Computed values

triclinic KNiO2 (P-1); r2SCAN+U; net magnetic moment 0.00 μB/formula unit
orthorhombic Sr4BiSbTe (I212121); r2SCAN+rVV10; net magnetic moment 0.00 μB/formula unit
orthorhombic SrPd6Cu6 (Immm); DFT (r2SCAN); net magnetic moment 0.00 μB/formula unit
monoclinic cesium uranyl bromide (P21/c); DFT (r2SCAN); net magnetic moment 0.00 μB/formula unit